Simulation summary

With DFT-r2SCAN, we obtain for La2NiPdP2 (P-6m2, No. 187) a colour parameter L* of 72, a CIE 1976 a* coordinate of -7, a b* value of 9 and a chroma (C*_ab) of 12.